Calculations on the protactinium arsenide PaAs (Fm$\bar{3}$m) with r2SCAN yield a cell volume (8 atoms) of 193.0 Å³.
Calculations on the silver mercury bromide Ag$_{3}$HgBr$_{3}$ (C2/m) with r2SCAN+rVV10 yield a conventional cell volume (28 atoms) of 752.9 Å³.
With r2SCAN, we obtain for distrontium germanide (Fm$\bar{3}$m) a unit-cell volume (Z = 4) of 447.4 Å³ and a volume per atom of 37.29 Å³.
Calculations on YLuZr (P3m1) with LDA yield a volume of the conventional unit cell of 75.44 Å³ and a number of atoms in the cell of 3.
With r2SCAN, we obtain for intermetallic W$_{15}$Mo$_{16}$Bi (F$\bar{4}$3m) a cell volume (128 atoms) of 2045 Å³ and a volume per atom of 15.98 Å³.
With vdW-DF-cx, we obtain for the sodium lithium hydride NaLi$_{3}$H$_{4}$ (Pm$\bar{3}$m) a unit-cell volume of 80.22 Å³ and a number of atoms in the cell of 8.
Calculations on α-tin (Fd$\bar{3}$m) with PBE yield a unit-cell volume of 294.9 Å³ and a number of atoms in the cell of 8.
Calculations on CsMnBr3 (P63/mmc) with r2SCANh yield a cell volume (Z = 2) of 332.2 Å³ and a volume per atom of 33.22 Å³.
Calculations on lead diiodide (P3m1) with r2SCAN+rVV10 yield a unit cell volume (Z = 15) of 1908 Å³.
Calculations on Zn2CdS3 (Cmc21) with LDA yield a cell volume (Z = 4) of 490.4 Å³ and a volume per atom of 20.43 Å³.
With PBEsol, we obtain for In$_{3}$PS$_{3}$ (Cm) a volume of the conventional unit cell (Z = 2) of 367.8 Å³ and a volume per atom of 26.27 Å³.
With MACE-MPA-0 (machine-learned potential), we obtain for strontium peroxide (C2/c) a volume of the conventional unit cell of 187.0 Å³ and a number of formula units Z of 4.